{"formula": "Cu6As2Se", "sg": "P4/nmm", "xc": "r2SCAN meta-GGA", "unit cell volume (18 atoms) [Å³]": 256.1}
{"formula": "Rb2LiBi", "sg": "Cmcm", "xc": "HSE06 hybrid DFT", "volume of the conventional unit cell [Å³]": 666.3, "number of atoms in the cell": 16}
{"formula": "Ti5AlI2", "sg": "I4/mmm", "xc": "PBE+D3(BJ)", "unit-cell volume (16 atoms) [Å³]": 336.9, "volume per atom [Å³]": 21.06}
{"formula": "Al4TeSe5", "sg": "C2", "xc": "DFT (PBEsol)", "unit cell volume [Å³]": 427.5, "number of formula units Z": 2}
{"formula": "La2NiRuO6", "sg": "R-3", "xc": "r2SCAN meta-GGA", "volume of the unit cell (hexagonal axes, Z = 3) [Å³]": 364.5}
{"formula": "In3AlP2As2", "sg": "Amm2", "xc": "r2SCAN meta-GGA", "volume of the unit cell [Å³]": 409.9, "number of atoms in the cell": 16}
{"formula": "TiNi6Si", "sg": "P4/mmm", "xc": "rMS-RPBEl", "conventional cell volume [Å³]": 87.71, "number of atoms in the cell": 8, "volume per atom [Å³]": 10.96}
{"formula": "PbSi2Ge3", "sg": "C222_1", "xc": "PET-OMat-S (machine-learned potential)", "unit cell volume (Z = 4) [Å³]": 601.0}
{"formula": "Sr2TiZrO6", "sg": "P4/mmm", "xc": "DFT (PBEsol)", "volume of the unit cell (10 atoms) [Å³]": 129.0}
{"formula": "Bi3InSe6", "sg": "R3m", "xc": "HSE06+D3", "unit cell volume (hexagonal axes, Z = 3) [Å³]": 793.5, "volume per atom [Å³]": 26.45}
{"formula": "C15H30InN3O3S3", "sg": "P-1", "xc": "PET-MAD-S 1.6+D3(BJ) (machine-learned potential)", "cell volume V [Å³]": 1083, "number of formula units Z": 2}
{"formula": "cobalt distannide", "sg": "Fm-3m", "xc": "HSE06 hybrid DFT", "cell volume V [Å³]": 227.2, "number of formula units Z": 4}
{"formula": "NbTa3Se8", "sg": "C2/m", "xc": "PET-OMat-S (machine-learned potential)", "volume of the conventional unit cell (24 atoms) [Å³]": 546.5, "volume per atom [Å³]": 22.77}
{"formula": "lithium tetrahydroberyllate", "sg": "R-3", "xc": "r2SCAN meta-GGA", "unit cell volume (hexagonal axes, 126 atoms) [Å³]": 1697}
{"formula": "Pd2PtNi3", "sg": "R-3m", "xc": "r2SCAN meta-GGA", "unit cell volume (hexagonal axes) [Å³]": 474.6, "number of atoms in the cell": 36}
{"formula": "lithium indium oxide", "sg": "P4/nmm", "xc": "PBE+D3(BJ)", "unit cell volume (8 atoms) [Å³]": 92.43}
{"formula": "PrLuSe3", "sg": "Cmcm", "xc": "rVV10", "unit cell volume (20 atoms) [Å³]": 543.0}
{"formula": "AuRhS2", "sg": "R-3m", "xc": "r2SCAN-L", "unit cell volume (hexagonal axes) [Å³]": 231.6, "number of atoms in the cell": 12}
{"formula": "TaCu2Al", "sg": "Cmmm", "xc": "DFT (PBEsol)", "unit cell volume (8 atoms) [Å³]": 108.9, "volume per atom [Å³]": 13.62}
{"formula": "rock-salt europium telluride", "xc": "r2SCAN+D4", "volume of the conventional unit cell [Å³]": 278.7, "number of atoms in the cell": 8}
{"formula": "Sc2Ge2S5", "sg": "P-3m1", "xc": "rev-vdW-DF2", "unit-cell volume [Å³]": 186.0, "number of atoms in the cell": 9}
{"formula": "ZnCd3S4", "sg": "Pm-3m", "xc": "SevenNet-0 (machine-learned potential)", "unit-cell volume [Å³]": 159.5, "number of formula units Z": 1, "volume per atom [Å³]": 19.94}
{"formula": "Hf2V3Fe", "sg": "P6_3/mmc", "xc": "PET-OMat-S (machine-learned potential)", "unit cell volume [Å³]": 188.2, "number of atoms in the cell": 12}
{"formula": "CdPTe3", "sg": "C2/m", "xc": "PBE+D3(BJ)", "unit-cell volume [Å³]": 598.6, "number of formula units Z": 4}
{"formula": "rubidium graphite", "sg": "Fddd", "xc": "DFT-LDA", "cell volume [Å³]": 915.1, "number of formula units Z": 8}
{"formula": "Sn4GeSe10", "sg": "P-3m1", "xc": "optB88-vdW", "unit cell volume [Å³]": 399.8, "number of formula units Z": 1, "volume per atom [Å³]": 26.65}
{"formula": "RbMnFeSe3", "sg": "C2221", "xc": "r2SCAN meta-GGA", "unit cell volume [Å³]": 676.8, "number of formula units Z": 4, "volume per atom [Å³]": 28.20}
{"formula": "TiMoGe4", "sg": "Cmmm", "xc": "r2SCAN meta-GGA", "conventional cell volume (12 atoms) [Å³]": 185.0}
{"formula": "CdHg5Se6", "sg": "Pm", "xc": "Stillinger-Weber (force field)", "volume of the unit cell [Å³]": 336.8, "number of atoms in the cell": 12}
{"formula": "In4Al2N3Sb3", "sg": "Cm", "xc": "DFT-LDA", "cell volume V [Å³]": 482.9, "number of formula units Z": 2}
{"formula": "Ba2AlGaSi2H2", "sg": "Cm", "xc": "DFT-LDA", "cell volume (16 atoms) [Å³]": 313.6}
{"formula": "Ac2SbN", "sg": "P2_1/m", "xc": "r2SCAN meta-GGA", "unit cell volume (Z = 2) [Å³]": 242.3}